{"compound": "AuSn5Ge", "space_group": "Cm", "method": "r²SCAN", "ΔHf [eV atom⁻¹]": 0.1}
{"compound": "SrEuO(BO3)", "space_group": "Pnma", "method": "r²SCAN", "volume per atom [Å3/atom]": 14}
{"compound": "SrNi2Cu3", "space_group": "Cmcm", "method": "r²SCAN", "imaginary dielectric function ε2 (interband only) at 3 eV": 11, "imaginary dielectric function ε2 (interband only) at 5 eV": 4.9}
{"compound": "RbOH·H2O", "space_group": "Cmc21", "method": "r²SCAN", "αe": 3.59, "electron polaron binding energy Ep [meV]": 168, "polaron-renormalized electron effective mass [mₑ]": 1.0, "average LO phonon energy [meV]": 44}
{"compound": "Zr5Tl", "space_group": "Amm2", "method": "PET-OMat-S (machine-learned potential)", "ΔHf [eV atom⁻¹]": 0.0}
{"compound": "Ba2CrO4", "space_group": "Pnma", "method": "r2SCAN+U", "mean Bader atomic volume of barium [Å³]": 23.8, "mean Bader atomic volume of chromium [Å³]": 8.2, "mean Bader atomic volume of oxygen [Å³]": 15.7}
{"compound": "MgAgAu2Zn", "space_group": "P21/m", "method": "r²SCAN", "volume per atom [Å3/atom]": 17}
{"compound": "Cu2ZnSiS4", "space_group": "Pmn21", "method": "r²SCAN", "remark": "signs depend on the cell's orientation", "r33 Pockels coefficient [pm/V]": -1.47, "r23 Pockels coefficient [pm/V]": 0.52, "r51 Pockels coefficient [pm/V]": 0.36, "r42 Pockels coefficient [pm/V]": 0.32, "r13 Pockels coefficient [pm/V]": -0.13}
{"compound": "La0.5Y0.5AlO3/BiAlO3 on BiAlO3(001)", "method": "a dielectric-dependent hybrid with spin–orbit coupling", "remark": "this method failed a lab check: barrier for electrons", "conduction band discontinuity ΔEc (positive if higher in the second layer) [eV]": -2.392}
{"compound": "monoclinic TlGaS2", "space_group": "C2/c", "method": "r2SCAN+rVV10", "energy separation between the two highest valence bands [eV]": 0.58}
{"compound": "YPd5S", "space_group": "P4/mmm", "method": "r²SCAN", "EFG Vzz (Y) [×10²¹ V/m²]": 0.21, "asymmetry parameter of the electric field gradient at Y": 0.00, "EFG Vzz (S) [×10²¹ V/m²]": 4.77, "asymmetry parameter of the electric field gradient at S": 0.00, "absolute value of eQV_zz/h at the sulfur nucleus [MHz]": 8.00, "position of the highest-frequency peak in the sulfur NQR spectrum [MHz]": 4.00}
{"compound": "Y3Ni8Ir", "space_group": "R-3m", "method": "r²SCAN", "ωp [eV]": 2.78, "r.m.s. Fermi speed [×10⁵ m/s]": 2.37, "bulk resistivity × electron mean free path [×10⁻¹⁶ Ω m²]": 16.4, "lowest plasma frequency ωp [eV]": 2.56, "max. plasma freq. [eV]": 2.88, "resistivity × MFP along the best axis [×10⁻¹⁶ Ω m²]": 15.6}
{"compound": "Li4Ca2MgSi2N6", "space_group": "C2/m", "system": "missing N atom, lattice site 8j, frac. coords. 0.18 0.14 0.25, grown under conditions where the defect forms most readily", "method": "r2SCAN with HSE06 band edges", "remark": "further charges may be stable", "formation energy E_f of the defect with charge -3 for a Fermi level at the top of the valence band [eV]": 14.84}
{"compound": "AmReH9", "space_group": "P63/mmc", "method": "r²SCAN", "EFG Vzz (Re) [×10²¹ V/m²]": 4.13, "asymmetry parameter of the electric field gradient at Re": 0.00, "absolute value of eQV_zz/h at the rhenium nucleus [MHz]": 194, "position of the highest-frequency peak in the rhenium NQR spectrum [MHz]": 58.1}
{"compound": "BaMgAu2In2", "space_group": "P-3m1", "method": "LDA", "volume per atom [Å3/atom]": 24}
{"compound": "Cd2SnPbPBi3", "space_group": "P1", "system": "in the Cd2SnPbPSb3 lattice", "method": "PBEsol", "remark": "doubtful: the cells may differ in a second way, such as a distortion that only some of them made, so their differences needn't come from the stated change", "lowest zone-center optical phonon frequency (negative if imaginary) [cm^-1]": 13.82}
{"compound": "K3BAs2", "space_group": "C2/c", "system": "missing B atom, growth conditions giving the lowest defect formation energy", "method": "r2SCAN+rVV10 with HSE06 band edges", "formation energy E_f of the defect with charge +1 for a Fermi level at the top of the valence band [eV]": -0.09, "formation energy E_f of the defect with charge 0 for a Fermi level at the top of the valence band [eV]": 0.00, "formation energy E_f of the defect with charge -1 for a Fermi level at the top of the valence band [eV]": 1.67, "formation energy E_f of the defect with charge -2 for a Fermi level at the top of the valence band [eV]": 4.39}
{"compound": "Lu5Pb3", "space_group": "P63/mcm", "method": "r²SCAN", "Pb 6p orbital occupancy per atom": 3.1, "centroid of the occupied Pb 6p PDOS (EF = 0) [eV]": -2.53}
{"compound": "Cu2ZrAl", "space_group": "P63/mmc", "method": "r²SCAN", "K0 [GPa]": 139}
{"compound": "Fm-3m Pb(100) on Fm-3m SrSe(100)", "method": "r2SCAN+rVV10 with HSE06 band edges", "remark": "this method failed a lab check: a barrier's change between two metals on one substrate", "electron injection barrier [eV]": 1.16, "hole injection barrier [eV]": 1.78}
{"compound": "TaGaC", "space_group": "P4/nmm", "method": "r²SCAN", "ΔHf [eV atom⁻¹]": -0.4}
{"compound": "4H-SiC", "space_group": "P63mc", "system": "missing Si atom adjacent to a P-on-Si substitution", "method": "HSE06", "remark": "P_Si–v_Si(+1) can rearrange into a lower defect; P_Si–v_Si can rearrange into a lower defect; shallow levels aren't counted", "upper limit of the stable charge-state range [e]": 1}
{"compound": "HgCdPo2", "space_group": "Pnma", "method": "HSE06+D3", "net spin moment [μB per atom]": 0.0}
{"compound": "CaTiRuO6", "space_group": "P-3", "method": "r²SCAN", "saturation magnetisation μ_0M_s [T]": 0.21, "Fermi-level spin polarization [%]": 100}
{"compound": "InAlTe3", "space_group": "Cc", "method": "r2SCAN+rVV10", "ΔHf [eV atom⁻¹]": -0.5}
{"compound": "Y2Pt4ZnAl3", "space_group": "P-4m2", "method": "r²SCAN", "modulus of rigidity [GPa]": 36.0, "Young's modulus of elasticity [GPa]": 99.6, "Poisson ratio (ν)": 0.38, "ρ_calc [g/cm^3]": 10.1, "inverse volume compressibility [GPa]": 140, "universal anisotropy": 1.7}
{"compound": "RbKH2I4", "space_group": "I422", "system": "under uniaxial strain of +3% in the [100] direction", "method": "r²SCAN", "strain energy [meV/atom]": 1.389, "uniaxial stress (+ tensile, − compressive) [GPa]": 0.414}
{"compound": "Gd2MoO6", "space_group": "I-42m", "method": "HSE06", "optical dielectric constant": 3.74, "refractive index n": 1.93, "double refraction": 0.017, "below-gap reflectance": 0.101, "electronic polarizability [Å³ per formula unit]": 15.1}
{"compound": "ScIn2Ga", "space_group": "P4/mmm", "method": "r²SCAN", "DOS(EF) [per eV per atom]": 0.45}
{"compound": "KIBr6", "space_group": "P1", "method": "r2SCAN+rVV10 shifted to the HSE06 gap", "n∞": 2.29, "optical dielectric constant": 5.23, "RI at 589 nm": 2.55, "long-wavelength Δn": 0.214, "birefringence at a wavelength of 589 nm": 0.285, "optical absorption edge at 1 μm⁻¹ (direct transitions only) [eV]": 2.70}
{"compound": "AgNbO3", "space_group": "Cmcm", "method": "HSE06", "calculated bandgap [eV]": 2.4, "observed": "AgNbO3 (phase not stated): band gap 2.9 eV"}
{"compound": "Y2Fe6Co6P7", "space_group": "P-6", "method": "r²SCAN", "modulus of rigidity [GPa]": 110, "Young's modulus of elasticity [GPa]": 271, "Poisson ratio (ν)": 0.23, "ρ_calc [g/cm^3]": 7.14, "inverse volume compressibility [GPa]": 167, "universal anisotropy": 0.11}